[DFT (PBEsol)] intermetallic MgY2Cd4 (C2/m): volume = 23.4 Å³ per atom
[DFT (r2SCAN)] Y166 (P6/mmm): energy of the cheapest swap of two unlike atoms = 1.45 eV
[r2SCAN+rVV10 and r2SCAN] Cu2GaAlTe4 (I-42m): mean longitudinal polar phonon = 29 meV
[DFT (r2SCAN)] intermetallic TaPt4Zn3 (P4/mmm): interband ε2 (0.5 eV) = 53, interband ε2 (0.75 eV) = 43, interband ε2 (1 eV) = 31, interband ε2 (1.25 eV) = 32, interband ε2 (1.5 eV) = 31, interband ε2 (2 eV) = 17
[r2SCAN+rVV10] C6H18Cl4P2W (P21/c): magnetic moment = 0.00 μB per atom
[r2SCAN+rVV10] K2CdSeS (P21/m): computed least direct gap = 1.89 eV
[r2SCAN with HSE06 band edges] BaCuScS3 (Cmcm), Zr on Sc's site, in the growth that favours it most (remark: further charges may be stable): formation energy with Fermi level at valence band top (charge +1) = -1.07 eV, formation energy with Fermi level at valence band top (charge -1) = 2.77 eV
[DFT (r2SCAN)] scandium hafnium titanium nitride (Sc2HfTi3N6) (C2/m): states at Fermi level with spin-orbit coupling = 0.35 per eV per atom, cohesive energy with spin-orbit coupling = 6.75 eV/atom
[r2SCAN+DMFT at 600 K with a fixed double counting, paramagnetic] intermetallic Mn2TiSn (Fm-3m), double counting: fixed, bands: r2scan, kelvin: 600: paramagnet's gap by DMFT = 0.0 eV, lasting local moment by DMFT = 1.60 μB, instantaneous local moment by DMFT = 2.52 μB
[a dielectric-dependent hybrid + spin-orbit coupling] Sr0.5Pb0.5TiO3/PbHf0.25Ti0.75O3 on SrTiO3(001) (remark: this method failed a lab check: barrier for electrons): electron barrier from the first layer into the second = -0.099 eV
[DFT (r2SCAN)] intermetallic Ca3YNi8 (R3m): states at the Fermi level per eV per atom of its element (Ca 3d) = 0.33, states at the Fermi level per eV per atom of its element (Y 4d) = 0.75, states at the Fermi level per eV per atom of its element (Ni 3d) = 0.93
[DFT (r2SCAN)] intermetallic Pd3PtAu4 (I4/mmm): states at the Fermi level = 0.52 per eV per atom
[DFT (r2SCAN)] lanthanum aluminum vanadium oxide (LaAlV2O8) (P-3m1): electron density of states mass = 18 m_e, effective density of conduction states at 300 K = 1.8e+21 per cm³, distance to the next conduction band = 0.00 eV, hole mass = 2.0 m_e, hole density of states mass = 3.3 m_e, effective density of valence states at 300 K = 1.5e+20 per cm³
[r2SCAN+rVV10] amorphous Sb26Ge20S49Se5 (remark: a learned potential made the glass): harmonic heat capacity (100 K) = 0.229 J/(g K), harmonic heat capacity (150 K) = 0.286 J/(g K), harmonic heat capacity (200 K) = 0.318 J/(g K), harmonic heat capacity (250 K) = 0.337 J/(g K), harmonic heat capacity (300 K) = 0.348 J/(g K), harmonic heat capacity (400 K) = 0.361 J/(g K)
[DFT (r2SCAN)] intermetallic BaCa2Al9 (R-3m): states at the Fermi level per eV per atom of its element (Ba 5d) = 0.55, states at the Fermi level per eV per atom of its element (Ca 3d) = 0.37, states at the Fermi level per eV per atom of its element (Al 3p) = 0.33
[HSE06+BSE] CsCaSbCl6 (P312): binding energy of the lowest direct exciton = 1.218 eV, energy of the lowest bright exciton = 3.242 eV, onset of strong absorption (10 per μm) = 3.099 eV, reflectance at 589 nm = 10.71 %, refractive index at 589 nm = 1.973
[DFT (r2SCAN)] Ag3PSe4(010) surface (Pmn21), outermost layer 2 Se, subsurface 2 Ag: filled surface states above valence top = 0.10 eV, tensile surface stress averaged over directions = 0.2 N/m
[r2SCAN+rVV10 with HSE06 band edges] Cmcm V2B3(010) on Pnma SrHfO3(010) (remark: this method failed a lab check: a barrier's change between two metals on one substrate): electron barrier = 2.49 eV, hole barrier = 3.25 eV
[DFT (r2SCAN)] intermetallic Mn3Rh13 (Im-3m): density = 11.34 g/cm³, energy above competing phases = 13 meV/atom, cohesive energy = 5.19 eV/atom, states at Fermi level = 1.05 per eV per atom
[r2SCAN + spin-orbit coupling] Mg4MnPt5 (P4/mmm): magnetic anisotropy constant = -1.16 MJ/m³, magnetic anisotropy energy = -1.1 meV per magnetic atom
[HSE06+D3(BJ)] In2Ga2SSe3 (P3m1), neutral Ga vacancy (site 2 of 4), 48-atom cell, μi = μi(pure element) (remark: doubtful: it includes the strain energy of another functional's geometry): formation energy = 2.94 eV
[DFT (PBEsol)] Zr2TiPd2Ni2As4 (Pm), +1.5% equibiaxial strain in (001): energy relative to the unstrained cell = 5.240 meV/atom, mean in-plane stress, positive in tension = 3.449 GPa
[DFT (r2SCAN)] intermetallic La2YMg6 (P6/mmm): resistivity times mean free path along worst axis = 26.1 ×10⁻¹⁶ Ω m²
[DFT (r2SCAN)] rubidium plutonium zirconium oxide (Rb2Pu3ZrO12) (Cm): volume = 18.0 Å³ per atom
[r2SCAN+U] potassium strontium plutonium oxide (KSr2PuO5) (Immm): magnetic moment = 0.00 μB per atom
[r2SCAN+rVV10] NaN3 (01-12) on top of InSe (0001) (P63/mmc): work of separation = 0.232 J/m², shortest distance across = 3.18 Å, interface dipole = 0.00645 eV
[DFT (r2SCAN)] Mg4InGa2 (P1): plasma frequency = 4.60 eV, rms Fermi velocity = 7.10 ×10⁵ m/s, resistivity times mean free path = 17.9 ×10⁻¹⁶ Ω m², lowest plasma frequency = 3.56 eV, highest plasma frequency = 5.83 eV, resistivity times mean free path along best axis = 12.1 ×10⁻¹⁶ Ω m²
[r2SCAN+rVV10] Be3GaAsTe3 (P3m1): computed least direct gap = 1.57 eV
[r2SCAN+DMFT at 600 K with a fixed double counting, paramagnetic] cobalt palladium silicide (CoPd5Si2) (P-1): paramagnet's gap by DMFT = 0.0 eV, largest instantaneous local moment along one axis by DMFT = 1.52 μB, paramagnet's largest lasting local moment along one axis by DMFT = 0.79 μB
[DFT (r2SCAN)] L12 Ni3Cu, for T = 600 K: median free path (heat carriers) = 5.9 nm, median speed (heat carriers) = 2.8 km/s, median lifetime (heat carriers) = 2.1 ps
[r2SCAN+SOC] titanium palladium silicide (Ti3Pd4Si4) (Immm): volume = 15.0 Å³ per atom
[DFT-LDA] zinc iridium telluride (ZnIr2Te4) (Fd-3m): volume = 24.5 Å³ per atom